Crystal & Space group & Functional & Heat capacity at constant volume (50 K) [J/(mol K)] & Heat capacity at constant volume (100 K) [J/(mol K)] & Heat capacity at constant volume (200 K) [J/(mol K)] & Heat capacity at constant volume (298 K) [J/(mol K)] & Heat capacity at constant volume (600 K) [J/(mol K)] & Heat capacity at constant volume (1000 K) [J/(mol K)] \\
\hline
BaSrMn$_2$O$_5$ & P4/mmm & r2SCAN+U & 26.1 & 80.1 & 153.0 & 184.5 & 213.3 & 220.5 \\
C4H8Cl2NpO3 & C2/c & r2SCAN+rVV10 & 59 & 113 & 164 & 200 & 293 & 356 \\
ZnIn$_2$CrO$_6$ & P1 & r2SCAN+U & 29 & 78 & 154 & 194 & 233 & 243 \\
SrAgO$_2$ & C2/m & r²SCAN & 23.2 & 46.4 & 74.4 & 86.0 & 96.0 & 98.4 \\
Zn(OH)F & Pnma & r²SCAN & 10.8 & 30.8 & 56.8 & 69.6 & 84.4 & 89.6 \\
HgCdS2 & P-4m2 & r2SCAN+rVV10 & 40.0 & 63.2 & 86.0 & 93.2 & 98.0 & 99.2 \\
NaCl-type gadolinium monophosphide (GdP) & - & r²SCAN & 13.6 & 29.6 & 42.6 & 46.4 & 49.0 & 49.6 \\
bismuth disulfide (BiS2) & C2/m & r2SCAN+rVV10 & 26.7 & 47.7 & 64.5 & 69.6 & 73.5 & 74.4 \\
Cr$_2$SeS$_3$ & P3m1 & r2SCAN+rVV10 & 19.2 & 60.6 & 111.6 & 130.2 & 144.6 & 147.6 \\
Cu$_3$CrSe$_4$ & P$\bar{4}$3m & r²SCAN & 64.0 & 128.8 & 175.2 & 187.2 & 196.8 & 198.4 \\
TmCuW$_2$O$_8$ & P2/c & r²SCAN & 49 & 107 & 184 & 227 & 275 & 290 \\
SrRuOsO6 & P312 & r²SCAN & 31.5 & 72.0 & 135.0 & 171.0 & 207.9 & 218.7 \\